Computed values

Task: estimate the r2SCAN result for KPbHF6 in P1.
Answer: occupation n_1s per H atom 0.3, occupied H 1s band centre relative to the VBM -5.81 eV, occupation n_2p per F atom 5.6 and occupied F 2p band centre relative to the VBM -1.16 eV

Q: What does r2SCAN give for diffusion of interstitial magnesium in θ-Al$_{2}$O$_{3}$ (q=+2) (remark: this method missed its lab check)?
A: The barrier height for migration in the [0 1 0] direction is 0.50 eV.

Task: estimate the PET-OMat-S+D3(BJ) (machine-learned potential) result for RuO$_{4}$ in No. 121 (P = 6 GPa).
Answer: lowest optical-branch frequency at the BZ center (negative for an imaginary mode) 161.0 1/cm

Q: What does r2SCAN shifted to the HSE06 gap give for GdBe$_{3}$As$_{3}$ in No. 148?
A: The ordinary index n$_{o}$ at 589 nm (E ⊥ c) is 4.17 and the refractive index along the c axis at 589 nm is 5.03.

Q: What does r2SCAN+U give for NaPuCl$_{5}$ in No. 15?
A: The E$_{form}$ is -2.04 eV/atom.

Q: What does r2SCAN+U give for Ni3Sb(PO4)4 in Pm?
A: The transport spin polarization P$_{t}$ is 100 %.

Q: What does HSE06 give for Ta$_{2}$CSeS in No. 156?
A: The calculated E$_{g}$^SOC is 0.00 eV.

Q: What does dielectric-dependent PBE0 give for amorphous La$_{0.8}$Si$_{0.2}$O$_{0.97}$N$_{0.42}$/4H-SiC (remark: a learned potential made the glass)?
A: The calculated band gap of the dielectric is 3.724 eV.

Task: estimate the r2SCAN+rVV10 with HSE06 band edges result for N on O's site in Bi6TeO12 in R-3 (site 18f at 0.04 0.17 0.88).
Answer: 0–0 transition energy for electron capture starting from charge state 0 2.33 eV, d$_{FC}$ (electron capture, initial charge state 0) 0.77 eV, mean phonon energy ħω for electron capture at q = 0 49 meV, lower-bound estimate of the Huang–Rhys parameter S for electron trapping in charge state 0 15.7, classical electron capture barrier ΔE$_{b}$ (initial charge 0) 0.80 eV and luminescence peak if a centre of charge 0 captures an electron radiatively 1.56 eV

Task: estimate the r2SCAN result for TiGa$_{2}$ in No. 141.
Answer: real part of the dielectric constant at a wavelength of 633 nm 4.5 and imaginary part of the dielectric function at 633 nm 23

Task: estimate the r2SCAN+rVV10 result for Na$_{3}$CePa$_{2}$Se$_{6}$ in No. 12.
Answer: nearest-neighbour bond length d(Pa–Se) 2.92 angstrom, nearest-neighbour bond length d(Na–Se) 2.95 angstrom and nearest-neighbour bond length d(Ce–Se) 2.99 angstrom

Task: estimate the SevenNet-l3i5 (machine-learned potential) result for YPd2SiP in I4mm.
Answer: compression modulus 135 GPa